DFT results

At the PBEsol level, KLi2AsBr6 (R-3) shows an elastic stiffness coefficient c13 of 5.83 GPa, an elastic stiffness coefficient c33 of 18.17 GPa, an elastic stiffness coefficient c44 of 4.64 GPa, a Hill-averaged Poisson ratio of 0.265, a longitudinal sound velocity vl (polycrystalline) of 2.650 km s⁻¹ and a polycrystalline transverse sound velocity of 1.499 km s⁻¹.
At the HSE06 level, CdB2TiO6 (R-3) shows an elastic stiffness coefficient c13 of 94.66 GPa, an elastic stiffness coefficient c33 of 166.7 GPa, an elastic stiffness coefficient c44 of 45.61 GPa, a Hill-averaged Poisson ratio of 0.305, a longitudinal sound velocity vl (polycrystalline) of 7.269 km s⁻¹ and a polycrystalline transverse sound velocity of 3.850 km s⁻¹.
At the PBEsol level, LiIn3As2Te2 (P-4m2) shows an elastic stiffness coefficient c13 of 28.15 GPa, an elastic stiffness coefficient c33 of 47.92 GPa, an elastic stiffness coefficient c44 of 14.96 GPa, a Hill-averaged Poisson ratio of 0.318, a longitudinal sound velocity vl (polycrystalline) of 3.337 km s⁻¹ and a polycrystalline transverse sound velocity of 1.723 km s⁻¹.
At the HSE06 level, MgWN2 (P63/mmc) shows an elastic stiffness coefficient c13 of 92.61 GPa, an elastic stiffness coefficient c33 of 579.5 GPa, an elastic stiffness coefficient c44 of 186.9 GPa, a Hill-averaged Poisson ratio of 0.195, a longitudinal sound velocity vl (polycrystalline) of 7.538 km s⁻¹ and a polycrystalline transverse sound velocity of 4.638 km s⁻¹.
At the PBEsol level, AuScO2 (R-3m) shows an elastic stiffness coefficient c13 of 119.1 GPa, an elastic stiffness coefficient c33 of 386.2 GPa, an elastic stiffness coefficient c44 of 18.50 GPa, a Hill-averaged Poisson ratio of 0.368, a longitudinal sound velocity vl (polycrystalline) of 4.985 km s⁻¹ and a polycrystalline transverse sound velocity of 2.275 km s⁻¹.
At the PBEsol level, CdAlPTe (R3m) shows an elastic stiffness coefficient c13 of 37.31 GPa, an elastic stiffness coefficient c33 of 120.1 GPa, an elastic stiffness coefficient c44 of 20.23 GPa, a Hill-averaged Poisson ratio of 0.313, a longitudinal sound velocity vl (polycrystalline) of 4.423 km s⁻¹ and a polycrystalline transverse sound velocity of 2.309 km s⁻¹.
According to PBEsol, Mn2PtPdNi2 (P4/mmm) has an elastic stiffness coefficient c13 of 165.1 GPa, an elastic stiffness coefficient c33 of 201.1 GPa, an elastic stiffness coefficient c44 of 108.8 GPa, a largest on-site spin moment of 3.559 μ_B, a Hill-averaged Poisson ratio of 0.341 and a longitudinal sound velocity vl (polycrystalline) of 4.869 km s⁻¹.
According to PBEsol, Ir2ZnAl (P4/mmm) has an elastic stiffness coefficient c13 of 180.6 GPa, an elastic stiffness coefficient c33 of 358.9 GPa, an elastic stiffness coefficient c44 of 139.0 GPa, a Hill-averaged Poisson ratio of 0.290, a longitudinal sound velocity vl (polycrystalline) of 5.197 km s⁻¹ and a polycrystalline transverse sound velocity of 2.827 km s⁻¹.